{"formula": "V₂TaN₃", "sg": "R32", "xc": "HSE06 hybrid DFT", "cell volume (hexagonal axes) [Å³]": 165.1, "number of atoms in the cell": 18}
{"formula": "MoNbZrS₅", "sg": "Cm", "xc": "r2SCAN+rVV10", "unit cell volume (Z = 4) [Å³]": 597.8}